Simulation summary

GaNiSc (space group No. 62) by r²SCAN -> total magnetic moment 0.00 μB per formula unit
PuMgLi$_2$O$_4$ (space group No. 119) by r2SCAN+U -> total magnetic moment 0.00 μB per formula unit
EuBrCl (space group Pnma) by r²SCAN -> total magnetic moment 7.00 μB per formula unit
α-V$_2$Mg$_2$O$_7$ (space group No. 14) by r²SCAN -> total magnetic moment 0.00 μB per formula unit
Sn$_3$MnCsO$_8$ (space group No. 1) by r2SCAN+U -> total magnetic moment 0.00 μB per formula unit
KMg2NiH8 (space group P-3m1) by r²SCAN -> total magnetic moment 0.38 μB per formula unit
Hf3TiZn2 (space group P4mm) by r²SCAN -> total magnetic moment 0.00 μB per formula unit
ScMgNaTe$_3$ (space group No. 160) by r²SCAN -> total magnetic moment 0.00 μB per formula unit
SrCa3Se4 (space group Cmmm) by r2SCAN+rVV10 -> total magnetic moment 0.00 μB per formula unit
Ce2CoIn8 (space group P4/mmm) by r²SCAN -> total magnetic moment 0.00 μB per formula unit
Dy2InGe2 (space group P4/mbm) by r²SCAN (remark: 4f moments left out) -> total magnetic moment 0.00 μB per formula unit
Ni$_2$K$_3$IO$_9$ (space group No. 194) by r2SCAN+U -> total magnetic moment 0.00 μB per formula unit
NiTlO$_3$ (space group No. 62) by HSE06 -> total magnetic moment 1.0 μB per formula unit
MnTl$_3$Se$_4$ (space group No. 217) by r2SCAN+rVV10 -> total magnetic moment 2.0 μB per formula unit
ZnPtPd$_{14}$ (space group No. 123) by r²SCAN -> total magnetic moment 5.09 μB per formula unit
Ga$_2$Li (space group No. 123) by r²SCAN -> total magnetic moment 0.00 μB per formula unit